Task: estimate the PET-OMat-S (machine-learned potential) result for UPt4Ag (F-43m).
Answer: unit cell volume (24 atoms) 430.3 Å³

Task: estimate the PBEsol result for Li2RhInO4 (P-3m1).
Answer: unit cell volume 99.85 Å³ and number of formula units Z 1

Q: What does r2SCAN give for Co₁₆Si₁₅As (P1, #1)?
A: The unit cell volume (64 atoms) is 680.3 Å³ and the volume per atom is 10.63 Å³.

Q: What does r2SCAN give for Ga₂SiO₅ (Pnma, #62)?
A: The unit cell volume is 361.6 Å³ and the number of atoms in the cell is 32.

Task: estimate the PBEsol result for Ti3Mo (Cmcm).
Answer: unit cell volume (Z = 4) 254.6 Å³

Task: estimate the r2SCAN result for rubidium calcium trichloride (I4/mcm, #140).
Answer: unit cell volume 603.5 Å³ and number of formula units Z 4

Q: What does r2SCAN give for Th2C (R-3m)?
A: The unit cell volume (hexagonal axes, 9 atoms) is 224.4 Å³ and the volume per atom is 24.93 Å³.

Q: What does SevenNet-l3i5+D3(BJ) (machine-learned potential) give for Sb₂Te₃Se₂ (Cm, #8) (remark: doubtful: it relaxed to a cell whose proportions differ from the given one's by over 8%)?
A: The unit cell volume (Z = 2) is 442.3 Å³ and the volume per atom is 31.60 Å³.